Within DFT-PBEsol, SiSe2 (I-42d) is found to have a unit cell volume of 305.2 Å³, a number of atoms in the cell of 12 and a volume per atom of 25.43 Å³.
SnNiLaSr (Pnma) was studied in DFT (r2SCAN), where its volume of the conventional unit cell (Z = 4) equals 452.6 Å³.
Ga₄Pd₄Y₃ (Immm) was studied in PET-MAD-S 1.6 (machine-learned potential), where its unit cell volume equals 414.7 Å³ and its number of formula units Z equals 2.
AgMgGe (P4/nmm) was studied in DFT-PBE, where its unit cell volume (6 atoms) equals 116.9 Å³.
Zr₂HfC₂ (Immm) was studied in SevenNet-0 (machine-learned potential), where its unit cell volume (10 atoms) equals 157.2 Å³.
Within r2SCAN+rVV10, Pt₃AcS₄ (Pm3̄n) is found to have a unit cell volume of 311.8 Å³ and a number of atoms in the cell of 16.
Within DFT (r2SCAN), Ti₃BBi (Cmcm) is found to have a unit cell volume (Z = 4) of 333.8 Å³.
Ca3In2Br8 (R-3m) was studied in r2SCAN+rVV10, where its cell volume (hexagonal axes) equals 1405 Å³ and its number of formula units Z equals 3.
Within r2SCAN+rVV10, calcium hydride bromide (Cmcm) is found to have a unit cell volume of 251.9 Å³ and a number of formula units Z of 4.
Within DFT (r2SCAN), ScKS₂ (P6₃/mmc) is found to have a unit cell volume (8 atoms) of 184.0 Å³ and a volume per atom of 23.00 Å³.
Within hybrid DFT (HSE06), HgCdSe₂ (I4̄2d) is found to have a volume of the unit cell of 468.8 Å³, a number of formula units Z of 4 and a volume per atom of 29.30 Å³.
ScInN2 (P4/nmm) was studied in DFT-PBEsol, where its unit cell volume equals 95.23 Å³, its number of formula units Z equals 2 and its volume per atom equals 11.90 Å³.
Within SevenNet-0 (machine-learned potential), Pd₂NbTa (P4/mmm) is found to have a unit cell volume of 66.24 Å³ and a number of atoms in the cell of 4.
Within DFT-PBEsol, CuAg₂LiSe₂ (P6̄m2) is found to have a conventional cell volume (Z = 1) of 97.85 Å³.
Within DFT (r2SCAN), GaPt₆Zr (P4/mmm) is found to have a volume of the conventional unit cell of 125.0 Å³ and a number of atoms in the cell of 8.
Within PET-MAD-S 1.6 (machine-learned potential), Al₂GaP₂As (P3m1) is found to have a conventional cell volume of 255.3 Å³ and a number of atoms in the cell of 12.
Within DFT (r2SCAN), SrBa₇ (P4/mmm) is found to have a conventional cell volume of 510.4 Å³ and a number of formula units Z of 1.
GaW₂C (R3m) was studied in DFT-PBEsol, where its unit cell volume (hexagonal axes, 12 atoms) equals 155.4 Å³.
CuPdTi₄ (P4/mmm) was studied in DFT-PBEsol, where its cell volume equals 91.45 Å³ and its number of formula units Z equals 1.
Within DFT (r2SCAN), Zn3WN4 (Pmn21) is found to have a volume of the unit cell of 194.9 Å³ and a number of atoms in the cell of 16.
berndtite (tin disulfide) (P3̄m1) was studied in HSE06+D3, where its conventional cell volume (Z = 1) equals 65.31 Å³.
Ag2Ga3Al (C2/m) was studied in DFT (r2SCAN), where its unit-cell volume equals 430.8 Å³ and its number of formula units Z equals 4.
Within DFT (r2SCAN), Sn₄In₁₅Ca (P4/mmm) is found to have a cell volume of 532.6 Å³, a number of formula units Z of 1 and a volume per atom of 26.63 Å³.
Within HSEsol, CdCuBS₃ (C222₁) is found to have a unit-cell volume (24 atoms) of 406.3 Å³.
fcc Fe (Fm-3m) was studied in revPBE (remark: not the ground state), where its unit cell volume equals 43.56 Å³, its number of atoms in the cell equals 4 and its volume per atom equals 10.89 Å³.
CaRb₂H₄ (I4/mmm) was studied in DFT-PBEsol, where its unit cell volume equals 287.3 Å³ and its number of atoms in the cell equals 14.
Within DFT-PBE, TiYC₄ (Pmmm) is found to have a unit-cell volume (Z = 1) of 57.69 Å³ and a volume per atom of 9.615 Å³.
CoLi₂Ba₂O₂Se₂ (I4/mmm) was studied in PET-OMat-S (machine-learned potential) (remark: doubtful: it relaxed to a cell whose proportions differ from the given one's by over 8%), where its volume of the conventional unit cell equals 353.9 Å³ and its number of atoms in the cell equals 18.
MoTeSe₂ (P6̄m2) was studied in r2SCAN+rVV10, where its unit cell volume equals 96.32 Å³, its number of formula units Z equals 1 and its volume per atom equals 24.08 Å³.
CuGaBr4 (C2/m) was studied in DFT (LDA), where its cell volume (Z = 2) equals 270.9 Å³ and its volume per atom equals 22.57 Å³.
InCuY (P6̄2m) was studied in r2SCAN+D3(BJ)-ATM, where its unit-cell volume equals 186.1 Å³ and its number of atoms in the cell equals 9.
Within r2SCAN+D4, MoTiTe (P4/nmm) is found to have a cell volume of 120.7 Å³ and a number of atoms in the cell of 6.